Li3Ag2Ge3 (Pn-3m)
functional: HSE06+SOC
equilibrium electron-hole pair density of the undoped crystal at 300 K: 7.6e+20 cm⁻³
equilibrium electron-hole pair density of the undoped crystal at 600 K: 8.5e+20 cm⁻³
equilibrium electron-hole pair density of the undoped crystal at 900 K: 9.8e+20 cm⁻³

AgInSe2 (R-3m, #166)
functional: r²SCAN+SOC
remark: The undoped crystal's own electrons and holes change the coefficient by 10 μV/K or more up to 10²¹ per cm³ at 300 K, up to 10²¹ at 600 K and up to 10²¹ at 900 K, and the second set's often at heavier doping and lower temperature too. Those values hang on the overlap, and on giving electrons and holes the same relaxation time. r2SCAN can close a real gap. HSE06 gives these bands a gap of 0.15 eV
equilibrium electron-hole pair density of the undoped crystal at 300 K: 1.5e+20 cm⁻³
equilibrium electron-hole pair density of the undoped crystal at 600 K: 2.5e+20 cm⁻³
equilibrium electron-hole pair density of the undoped crystal at 900 K: 3.7e+20 cm⁻³

Rb2HgSnTe4 (I-42m, #121)
functional: r²SCAN+SOC
remark: The undoped crystal's own electrons and holes change the coefficient by 10 μV/K or more up to 10¹⁸ per cm³ at 600 K and up to 10¹⁹ at 900 K, and the second set's often at heavier doping and lower temperature too. Those values, of which some even have their sign reversed, hang on the gap, and on giving electrons and holes the same relaxation time. r2SCAN usually makes a gap too narrow. HSE06 gives these bands a gap of 1.00 eV
equilibrium electron-hole pair density of the undoped crystal at 300 K: 7e+13 cm⁻³
equilibrium electron-hole pair density of the undoped crystal at 600 K: 9.1e+16 cm⁻³
equilibrium electron-hole pair density of the undoped crystal at 900 K: 1.4e+18 cm⁻³

2H delafossite AgCoO2
functional: r²SCAN+U+SOC
equilibrium electron-hole pair density of the undoped crystal at 900 K: 2.2e+16 cm⁻³